According to r2SCAN meta-GGA, CaCu5-type Ir5Nd has a colour CIELAB (L*) of 85, a colour CIELAB (a*) of -1, a colour CIELAB (b*) of 6 and a colour CIELAB (C*) of 6.